Simulation summary

Hf₂FeZn (P4/mmm) by r2SCAN -> sizes of spin moments (with spin-orbit coupling, Hf) 0.27 μB, sizes of spin moments (with spin-orbit coupling, Fe) 1.64 μB, net spin moment (with spin-orbit coupling) 0.52 μB per formula unit
ScCmO₃ (Pnma) by r2SCAN -> sizes of spin moments (with spin-orbit coupling, Cm) 6.17 μB
NpNBr (R-3m) by r²SCAN+rVV10 -> sizes of spin moments (with spin-orbit coupling, Np) 2.34 μB
FePt₅Sb (P4/mmm) by r2SCAN -> sizes of spin moments (with spin-orbit coupling, Fe) 3.60 μB, sizes of spin moments (with spin-orbit coupling, Pt) 0.18 μB
MnRh₂Pt (P4/mmm) by r2SCAN -> sizes of spin moments (with spin-orbit coupling, Mn) 3.86 μB
Rb₂NpO₂Br₄ (C2/m) by r²SCAN+rVV10 -> sizes of spin moments (with spin-orbit coupling, Np) 0.76 μB
RbPtUTe₃ (Cmcm) by r²SCAN+rVV10 -> sizes of spin moments (with spin-orbit coupling, U) 1.89 μB
NbNiIrAl (I-4m2) by r2SCAN -> sizes of spin moments (with spin-orbit coupling, Nb) 0.18 μB, sizes of spin moments (with spin-orbit coupling, Ni) 0.67 μB, net spin moment (with spin-orbit coupling) 1.02 μB per formula unit
UCo₆Ge₆ (P6/mmm) by r2SCAN -> sizes of spin moments (with spin-orbit coupling, U) 1.73 μB, net spin moment (with spin-orbit coupling) 3.08 μB per formula unit
RbSnP₂S₇ (C2) by r²SCAN+rVV10 -> sizes of spin moments (with spin-orbit coupling, Sn) 0.16 μB
Tl₂Mn₂TiS₆ (C2/m) by r2SCAN -> sizes of spin moments (with spin-orbit coupling, Mn) 3.75 μB, sizes of spin moments (with spin-orbit coupling, Ti) 0.21 μB, net spin moment (with spin-orbit coupling) 7.99 μB per formula unit
HfMnRuAl (F-43m) by r2SCAN -> sizes of spin moments (with spin-orbit coupling, Hf) 0.16 μB, sizes of spin moments (with spin-orbit coupling, Mn) 3.72 μB, sizes of spin moments (with spin-orbit coupling, Ru) 0.38 μB, net spin moment (with spin-orbit coupling) 3.79 μB per formula unit
Rh₂TiSb (I4/mmm) by r2SCAN -> sizes of spin moments (with spin-orbit coupling, Ti) 0.21 μB
UOs4B4 (I41/acd) by r2SCAN -> sizes of spin moments (with spin-orbit coupling, U) 1.44 μB
Hf2CoNi9 (P4/mmm) by r2SCAN -> sizes of spin moments (with spin-orbit coupling, Co) 2.22 μB, net spin moment (with spin-orbit coupling) 4.35 μB per formula unit
Na₄Np₃TaN₈ (R-3m) by r2SCAN -> sizes of spin moments (with spin-orbit coupling, Np) 1.78 μB, sizes of spin moments (with spin-orbit coupling, N) 0.11 μB, net spin moment (with spin-orbit coupling) 5.62 μB per formula unit